According to HSE06 + SOC, mobile holes (h⁺) in γ-BaAlF₅ (remark: The holes are so heavy that they may hop rather than move in bands, which the calculation assumes) has a highest power factor over relaxation time (300 K) of 7.3 ×10¹⁰ W/(m K² s), a highest power factor over relaxation time (600 K) of 9.9 ×10¹⁰ W/(m K² s) and a highest power factor over relaxation time (900 K) of 12 ×10¹⁰ W/(m K² s).
According to HSE06 + SOC, mobile holes (h⁺) in BaSrHfSnO₆ (#216) has a highest power factor over relaxation time (300 K) of 34 ×10¹⁰ W/(m K² s), a highest power factor over relaxation time (600 K) of 61 ×10¹⁰ W/(m K² s) and a highest power factor over relaxation time (900 K) of 74 ×10¹⁰ W/(m K² s).